DFT results

Compound  Method  Remark  Result
BaSn0.75Ge0.25O3/Sr0.5Ca0.5HfO3 on KTaO3(001)  a dielectric-dependent hybrid + SOC  this method failed a lab check: barrier for electrons  CBO (Sr0.5Ca0.5HfO3 − BaSn0.75Ge0.25O3) 3.464 eV
Si0.53125Ge0.40625Sn0.0625/Si1−xGex (x = 0.75) heterojunction, (110) orientation, at the in-plane lattice constant of Ge  HSE06 + SOC  -  CBO (Si0.25Ge0.75 − Si0.53125Ge0.40625Sn0.0625) 0.0921 eV; VBO (Si0.53125Ge0.40625Sn0.0625 − Si0.25Ge0.75) -0.143 eV; calculated band gap of Si0.53125Ge0.40625Sn0.0625 0.901 eV; calculated band gap of Si0.25Ge0.75 0.850 eV
GaAs1−xPx (x = 0.625)/AlxGa1−xAs (x = 0.1875) heterojunction, (001) orientation, at the in-plane lattice constant of GaAs0.375P0.625  HSE06 + SOC  -  CBO (Al0.1875Ga0.8125As − GaAs0.375P0.625) -0.083 eV; VBO (GaAs0.375P0.625 − Al0.1875Ga0.8125As) -0.293 eV; calculated band gap of GaAs0.375P0.625 2.037 eV; calculated band gap of Al0.1875Ga0.8125As 1.661 eV
In0.3125Al0.6875As0.0625P0.9375/In0.5Ga0.5As0.1875P0.8125 heterojunction, (001) orientation, at the in-plane lattice constant of AlAs0.75P0.25  HSE06 + SOC  -  CBO (In0.5Ga0.5As0.1875P0.8125 − In0.3125Al0.6875As0.0625P0.9375) 0.0447 eV; VBO (In0.3125Al0.6875As0.0625P0.9375 − In0.5Ga0.5As0.1875P0.8125) -0.471 eV; calculated band gap of In0.3125Al0.6875As0.0625P0.9375 2.14 eV; calculated band gap of In0.5Ga0.5As0.1875P0.8125 1.71 eV
CdSe/MgS0.375Se0.625 on InP(001)  HSE06 + SOC  -  CBO (MgS0.375Se0.625 − CdSe) 1.37 eV; VBO (CdSe − MgS0.375Se0.625) 1.02 eV; calculated band gap of CdSe 1.30 eV; calculated band gap of MgS0.375Se0.625 3.69 eV
In0.25Ga0.75As0.75Sb0.25/In0.25Al0.625Ga0.125As0.375Sb0.625 heterojunction, (001) orientation, at the in-plane lattice constant of GaAs0.25Sb0.75  HSE06 + SOC  -  CBO (In0.25Al0.625Ga0.125As0.375Sb0.625 − In0.25Ga0.75As0.75Sb0.25) 0.895 eV; VBO (In0.25Ga0.75As0.75Sb0.25 − In0.25Al0.625Ga0.125As0.375Sb0.625) 0.126 eV; calculated band gap of In0.25Ga0.75As0.75Sb0.25 0.311 eV; calculated band gap of In0.25Al0.625Ga0.125As0.375Sb0.625 1.33 eV
In0.5Al0.375Ga0.125As0.125P0.875/In0.5Al0.5As0.5P0.5 on GaAs(001)  HSE06 + SOC  -  CBO (In0.5Al0.5As0.5P0.5 − In0.5Al0.375Ga0.125As0.125P0.875) -0.008 eV; VBO (In0.5Al0.375Ga0.125As0.125P0.875 − In0.5Al0.5As0.5P0.5) -0.195 eV; calculated band gap of In0.5Al0.375Ga0.125As0.125P0.875 2.133 eV; calculated band gap of In0.5Al0.5As0.5P0.5 1.930 eV
In0.3125Al0.6875As0.375Sb0.625/In0.125Al0.6875Ga0.1875Sb heterojunction, (001) orientation, at the in-plane lattice constant of GaSb  HSE06 + SOC  -  CBO (In0.125Al0.6875Ga0.1875Sb − In0.3125Al0.6875As0.375Sb0.625) 0.211 eV; VBO (In0.3125Al0.6875As0.375Sb0.625 − In0.125Al0.6875Ga0.1875Sb) -0.237 eV; calculated band gap of In0.3125Al0.6875As0.375Sb0.625 1.292 eV; calculated band gap of In0.125Al0.6875Ga0.1875Sb 1.266 eV
In0.125Ga0.875As0.0625P0.9375/AlP on Al0.75Ga0.25P(001)  HSE06 + SOC  -  CBO (AlP − In0.125Ga0.875As0.0625P0.9375) -0.573 eV; VBO (In0.125Ga0.875As0.0625P0.9375 − AlP) 0.722 eV; calculated band gap of In0.125Ga0.875As0.0625P0.9375 2.089 eV; calculated band gap of AlP 2.239 eV
In0.5625Al0.4375As0.375P0.625/In0.5625Ga0.4375As0.3125P0.6875 heterojunction, (001) orientation, at the in-plane lattice constant of GaAs  HSE06 + SOC  -  CBO (In0.5625Ga0.4375As0.3125P0.6875 − In0.5625Al0.4375As0.375P0.625) -0.336 eV; VBO (In0.5625Al0.4375As0.375P0.625 − In0.5625Ga0.4375As0.3125P0.6875) -0.172 eV; calculated band gap of In0.5625Al0.4375As0.375P0.625 1.946 eV; calculated band gap of In0.5625Ga0.4375As0.3125P0.6875 1.438 eV
InSb/InAs0.125P0.0625Sb0.8125 heterojunction, (001) orientation, at the in-plane lattice constant of InSb  HSE06 + SOC  a layer has next to no gap  CBO (InAs0.125P0.0625Sb0.8125 − InSb) -0.203 eV; VBO (InSb − InAs0.125P0.0625Sb0.8125) 0.021 eV; calculated band gap of InSb 0.077 eV; calculated band gap of InAs0.125P0.0625Sb0.8125 -0.104 eV
Al0.125Ga0.875N/Al0.625Ga0.375N on GaN(0001)  HSE06 + SOC  -  CBO (Al0.625Ga0.375N − Al0.125Ga0.875N) 0.594 eV; calculated band gap of Al0.125Ga0.875N 3.466 eV; calculated band gap of Al0.625Ga0.375N 4.310 eV
InAs1−xSbx (x = 0.1875)/InAs heterojunction, (001) orientation, at the in-plane lattice constant of InAs  HSE06 + SOC  -  CBO (InAs − InAs0.8125Sb0.1875) -0.053 eV; VBO (InAs0.8125Sb0.1875 − InAs) 0.241 eV; calculated band gap of InAs0.8125Sb0.1875 0.112 eV; calculated band gap of InAs 0.300 eV
SrSnxTi1−xO3 (x = 0.5)/SrTiO3 heterojunction, (001) orientation, at the in-plane lattice constant of SrSn0.5Ti0.5O3  a dielectric-dependent hybrid + SOC  this method failed a lab check: barrier for electrons  CBO (SrTiO3 − SrSn0.5Ti0.5O3) -1.22 eV
SrZrO3/BaSn0.75Ge0.25O3 on SrZrO3(001)  a dielectric-dependent hybrid + SOC  this method failed a lab check: barrier for electrons  CBO (BaSn0.75Ge0.25O3 − SrZrO3) -3.328 eV
GaAs1−xSbx (x = 0.25)/InxAl1−xAs (x = 0.5) heterojunction, (110) orientation, at the in-plane lattice constant of GaAs0.625Sb0.375  HSE06 + SOC  -  CBO (In0.5Al0.5As − GaAs0.75Sb0.25) 0.286 eV; VBO (GaAs0.75Sb0.25 − In0.5Al0.5As) 0.501 eV; calculated band gap of GaAs0.75Sb0.25 0.694 eV; calculated band gap of In0.5Al0.5As 1.482 eV
BaZrO3/BaZr0.25Sn0.75O3 on BaZrO3(001)  a dielectric-dependent hybrid + SOC  this method failed a lab check: barrier for electrons  CBO (BaZr0.25Sn0.75O3 − BaZrO3) -0.878 eV
BaTiO3/KTaO3 heterojunction, (001) orientation, at the in-plane lattice constant of SrTiO3  a dielectric-dependent hybrid + SOC  this method failed a lab check: barrier for electrons  CBO (KTaO3 − BaTiO3) 0.109 eV
In0.6875Al0.1875Ga0.125As/InP heterojunction, (110) orientation, at the in-plane lattice constant of InP  HSE06 + SOC  -  CBO (InP − In0.6875Al0.1875Ga0.125As) 0.153 eV; VBO (In0.6875Al0.1875Ga0.125As − InP) 0.415 eV; calculated band gap of In0.6875Al0.1875Ga0.125As 0.816 eV; calculated band gap of InP 1.384 eV
In0.3125Ga0.6875As/In0.375Al0.625As on InP(001)  HSE06 + SOC  -  CBO (In0.375Al0.625As − In0.3125Ga0.6875As) 0.660 eV; VBO (In0.3125Ga0.6875As − In0.375Al0.625As) 0.362 eV; calculated band gap of In0.3125Ga0.6875As 0.589 eV; calculated band gap of In0.375Al0.625As 1.611 eV
In0.5Al0.1875Ga0.3125As/InxAl1−xAs (x = 0.5) heterojunction, (001) orientation, at the in-plane lattice constant of InP  HSE06 + SOC  -  CBO (In0.5Al0.5As − In0.5Al0.1875Ga0.3125As) 0.330 eV; VBO (In0.5Al0.1875Ga0.3125As − In0.5Al0.5As) 0.169 eV; calculated band gap of In0.5Al0.1875Ga0.3125As 0.931 eV; calculated band gap of In0.5Al0.5As 1.43 eV
CdS1−xTex (x = 0.5)/GaSb heterojunction, (110) orientation, at the in-plane lattice constant of AlSb  HSE06 + SOC  this method failed a lab check: barrier for electrons  CBO (GaSb − CdS0.5Te0.5) 0.255 eV
HgxZn1−xS (x = 0.25)/CdS heterojunction, (001) orientation, at the in-plane lattice constant of GaAs  HSE06 + SOC  -  CBO (CdS − Hg0.25Zn0.75S) -0.337 eV; VBO (Hg0.25Zn0.75S − CdS) 0.232 eV; calculated band gap of Hg0.25Zn0.75S 2.147 eV; calculated band gap of CdS 2.043 eV
AlxGa1−xAs (x = 0.4375)/Ge heterojunction, (110) orientation, at the in-plane lattice constant of Ge  HSE06 + SOC  this method failed a lab check: barrier for electrons  CBO (Ge − Al0.4375Ga0.5625As) -0.332 eV